DFT results

Task: estimate the PET-OMAD-S (machine-learned potential) result for Ta2NbCN2 (space group Pm, #6).
Answer: cell volume V (Z = 1) 68.96 Å³ and volume per atom 11.49 Å³

Task: estimate the PET-OMat-S (machine-learned potential) result for NaAg2ScCl6 (space group R3, #146).
Answer: volume of the conventional unit cell (hexagonal axes, Z = 3) 745.9 Å³ and volume per atom 24.86 Å³

Q: What does r2SCAN give for HfTa4WAs6 (space group P3m1, #156)?
A: The cell volume is 209.8 Å³ and the number of formula units Z is 1.

Task: estimate the r2SCAN result for Pt2AuAl (space group P4/mmm).
Answer: unit cell volume (4 atoms) 61.31 Å³ and volume per atom 15.33 Å³

Task: estimate the r2SCAN+D3(BJ)-ATM result for Y5SiSe4 (space group I4/m, #87).
Answer: unit-cell volume (20 atoms) 479.3 Å³

Q: What does r2SCAN give for V5P2N (space group Pbam, #55)?
A: The unit-cell volume is 182.9 Å³, the number of atoms in the cell is 16 and the volume per atom is 11.43 Å³.

Task: estimate the PET-OMat-S (machine-learned potential) result for CoAgCu2 (space group P2/m, #10).
Answer: unit-cell volume 52.68 Å³ and number of formula units Z 1

Task: estimate the HSE06 result for KIn(TeO3)2 (space group Pnma, #62).
Answer: volume of the unit cell 667.6 Å³ and number of formula units Z 4

Task: estimate the r2SCAN result for K2UO4 (space group I4/mmm, #139).
Answer: volume of the unit cell 248.6 Å³ and number of formula units Z 2

Q: What does PET-OMAD-S (machine-learned potential) give for NbW (space group R-3m, #166)?
A: The cell volume V (hexagonal axes) is 101.8 Å³ and the number of atoms in the cell is 6.

Q: What does r2SCAN give for Co3Ni2Pt (space group C2, #5)?
A: The conventional cell volume (Z = 4) is 277.4 Å³.

Task: estimate the r2SCAN result for Ta5MoN6 (space group P-6m2, #187).
Answer: cell volume 128.6 Å³, number of atoms in the cell 12 and volume per atom 10.71 Å³

Q: What does r2SCAN give for V6Cu3Ag (space group Amm2, #38)?
A: The volume of the conventional unit cell is 262.3 Å³ and the number of atoms in the cell is 20.

Q: What does r2SCAN+rVV10 give for K2AgVSe4 (space group Fddd, #70)?
A: The unit cell volume (Z = 8) is 1792 Å³ and the volume per atom is 28.00 Å³.

Q: What does r2SCAN+rVV10 give for KHfH2Cl8 (space group P-1, #2)?
A: The volume of the conventional unit cell (Z = 1) is 318.4 Å³.

Q: What does SevenNet-0 (machine-learned potential) give for PbCrO4 (space group Pnma)?
A: The cell volume V is 390.0 Å³, the number of formula units Z is 4 and the volume per atom is 16.25 Å³.

Q: What does PBEsol give for Co10Be11Al5 (space group P4/mmm, #123)?
A: The unit cell volume (Z = 1) is 245.2 Å³.

Q: What does HSE12s give for LuNi4Ga (space group F-43m, #216)?
A: The cell volume is 315.2 Å³ and the number of formula units Z is 4.

Q: What does HSEsol give for MgPd2Ga (space group Cmcm, #63)?
A: The volume of the conventional unit cell (Z = 4) is 234.1 Å³.

Task: estimate the r2SCAN+rVV10 result for K8AuI4Br3 (space group R-3m, #166).
Answer: unit cell volume (hexagonal axes) 1869 Å³, number of atoms in the cell 48 and volume per atom 38.94 Å³

Q: What does SevenNet-l3i5 (machine-learned potential) give for BaCaCuO3 (space group C2/m)?
A: The unit cell volume is 362.7 Å³, the number of atoms in the cell is 24 and the volume per atom is 15.11 Å³.

Q: What does r2SCAN+D3(BJ) give for 1T-HfS2 (space group P-3m1)?
A: The cell volume V is 67.05 Å³ and the number of atoms in the cell is 3.

Task: estimate the PBEsol result for Nb2CrCo3 (space group P6_3/mmc, #194).
Answer: cell volume V 150.3 Å³ and number of atoms in the cell 12

Q: What does r2SCAN give for Y8AsP3Se4 (space group R-3m, #166)?
A: The cell volume V (hexagonal axes) is 1138 Å³ and the number of formula units Z is 3.

Task: estimate the PBEsol result for ZrPd4Pt4 (space group Cm, #8).
Answer: unit cell volume (Z = 2) 273.8 Å³ and volume per atom 15.21 Å³

Task: estimate the r2SCAN result for Zn2ScSbO6 (space group R3, #146).
Answer: cell volume V (hexagonal axes) 332.7 Å³, number of formula units Z 3 and volume per atom 11.09 Å³

Task: estimate the rMS-RPBEl result for GaB2P3 (space group P3m1).
Answer: unit cell volume (Z = 1) 86.64 Å³

Task: estimate the LDA result for Cs4WSO6 (space group P3, #143).
Answer: cell volume V (12 atoms) 286.7 Å³

Task: estimate the PBEsol result for Nb2Si3C5 (space group I-4m2).
Answer: conventional cell volume (Z = 2) 235.3 Å³

Task: estimate the PBEsol result for Rb (space group Im-3m).
Answer: unit cell volume (2 atoms) 172.7 Å³

Task: estimate the HSE06 result for TaNb4Fe (space group C2/m).
Answer: unit cell volume (12 atoms) 206.3 Å³ and volume per atom 17.19 Å³

Task: estimate the r2SCAN result for MoCr (space group Imma, #74).
Answer: unit cell volume 112.7 Å³ and number of atoms in the cell 8